DFT-r2SCAN run on Li2LaIn [Fm-3m] finished: unit cell volume = 361.8 Å³, number of atoms in the cell = 16, volume per atom = 22.61 Å³
r2SCAN+rVV10 run on BaIn2Te4 [Cccm] finished: unit cell volume = 1057 Å³, number of formula units Z = 4
DFT-PBEsol run on Mg3SOSe [Cc] finished: unit cell volume (Z = 4) = 461.1 Å³, volume per atom = 19.21 Å³
HISS run on CaP2 [P21/m] finished: unit cell volume (6 atoms) = 122.6 Å³, volume per atom = 20.43 Å³
r2SCAN+rVV10 run on Pb2BrClF2 [P4/nmm] finished: unit cell volume (12 atoms) = 251.9 Å³
DFT-r2SCAN run on CdRh2O4 [Fd-3m] finished: unit cell volume = 680.4 Å³, number of formula units Z = 8
PET-MAD-S 1.6 (machine-learned potential) run on Hg3PSb [Pmm2] finished: unit cell volume = 137.7 Å³, number of atoms in the cell = 5
optPBE-vdW run on MgO finished: unit cell volume = 76.48 Å³, number of atoms in the cell = 8, volume per atom = 9.560 Å³
DFT-PBEsol run on MgYAlSi2 [P3m1] finished: unit cell volume = 103.8 Å³, number of atoms in the cell = 5
r2SCAN+rVV10 run on Ge4As2Te7 [R-3m] finished: unit cell volume (hexagonal axes) = 1055 Å³, number of formula units Z = 3, volume per atom = 27.05 Å³
DFT-HSE06 run on Cs2TaCl4I2 [I4/mmm] finished: unit cell volume (Z = 2) = 673.7 Å³, volume per atom = 37.43 Å³
DFT-r2SCAN run on Li2Pt2B [Pbam] finished: unit cell volume = 135.2 Å³, number of formula units Z = 2
r2SCAN+rVV10 run on CdSiP2 [Pna21] finished: unit cell volume = 337.3 Å³, number of formula units Z = 4
EAM (force field) run on Ti2CoAl3 [Pmm2] finished: unit cell volume (Z = 2) = 191.9 Å³, volume per atom = 15.99 Å³
DFT-r2SCAN run on LiY4S5 [I4/m] finished: unit cell volume = 414.0 Å³, number of formula units Z = 2, volume per atom = 20.70 Å³
rev-vdW-DF2 run on SnTiPtSe6 [P312] finished: unit cell volume (9 atoms) = 214.2 Å³
DFT-r2SCAN run on Cs2GeCl3Br [I4mm] finished: unit cell volume = 494.4 Å³, number of formula units Z = 2
DFT-HSE06 run on Y4N2STe2 [C2/m] finished: unit cell volume (18 atoms) = 432.8 Å³
PET-OMat-S (machine-learned potential) run on Sr2MoVO6 [P4/mmm] finished: unit cell volume = 127.4 Å³, number of formula units Z = 1
PET-OMat-S (machine-learned potential) run on Al3GaN3As [Amm2] finished: unit cell volume (16 atoms) = 215.1 Å³
DFT-r2SCAN run on GaCl2 [Pnna] finished: unit cell volume (24 atoms) = 666.7 Å³
r2SCAN+rVV10 run on CaBi [P4/mmm] finished: unit cell volume = 60.34 Å³, number of formula units Z = 1
DFT-r2SCAN run on Cu2MnGeSe4 [I-42m] finished: unit cell volume = 357.0 Å³, number of formula units Z = 2
PET-OMAD-S (machine-learned potential) run on Sr10N4SeS3 [P1] finished: unit cell volume = 445.8 Å³, number of atoms in the cell = 18